Within PBEsol, Zr₃Fe₂Cu (P4/mmm, no. 123) is found to have a unit cell volume (Z = 1) of 94.78 Å³.

Cs2SeS2 (Cmc21) was studied in r2SCAN+D3(BJ)-ATM, where its unit cell volume (Z = 4) equals 694.6 Å³.

Within r2SCAN, ZrNi6Pt2 (Immm) is found to have a unit cell volume of 228.0 Å³, a number of formula units Z of 2 and a volume per atom of 12.67 Å³.

Within MACE-MPA-0+D3(BJ) (machine-learned potential), Lu₃ScS₃O₄ (Amm2, no. 38) is found to have a unit cell volume (Z = 2) of 333.4 Å³.